Simulation summary

B2AsN (P-4m2) was studied in SCAN, where its energy of mixing ΔE_mix (reference states: BN and BAs, both in space group F-43m) equals 755.1 meV/atom.